| crystal | space group | case | method | remark | result |
|---|---|---|---|---|---|
| Sr2MgAsP | Cmc21 | holes | HSE06 + SOC | - | Seebeck coefficient at 300 K (doping 1e+18 per cm³) 467 μV/K; Seebeck coefficient at 300 K (doping 1e+19 per cm³) 273 μV/K; Seebeck coefficient at 300 K (doping 1e+20 per cm³) 114 μV/K; Seebeck coefficient at 300 K (doping 1e+21 per cm³) 42 μV/K |
| ZrPtGe(001)/MoSe2(0001) | - | - | r²SCAN+rVV10 | this method failed a lab check: work of separation | work of separation 0.84 J/m² |
| MgAl4As4Se | R3m | - | PBEsol | - | calculated band gap 1.3 eV |
| manganese gold nitride (Mn3AuN) | Pm-3m | - | r2SCAN | not the ground state; without LO-TO splitting | highest zone-center phonon 598 cm⁻¹ |
| I-42d MgGeP2(100) on I-42d ZnSiAs2(100), fit 3 | - | - | HSE06 | not checked against measurements | valence offset (film less substrate) -0.67 eV; conduction offset (film less substrate) -0.28 eV |
| Cs2LiPa2Se6 | C2/m | - | r²SCAN+rVV10 shifted to the HSE06 gap | - | refractive index at 589 nm (along b) 2.13; refractive index at 589 nm (nearly perpendicular to the ab plane) 2.34; refractive index at 589 nm (at 5° from a) 2.57 |
| barium bismuth magnesium oxide (Ba4Bi3MgO12) | Im-3m | - | r2SCAN | - | unscreened plasma energy of free electrons 2.32 eV; lowest plasmon 1.05 eV; interband onset 2.30 eV; width of clear window above plasmon 1.26 eV; sunlight absorbed by an opaque piece 80 %; daylight through a 10 nm film 85 % |
| As2Se3(010)/c-BN(110) | - | - | r²SCAN+rVV10 | - | work of separation 0.35 J/m²; shortest distance across 2.91 Å; interface dipole -0.26 eV |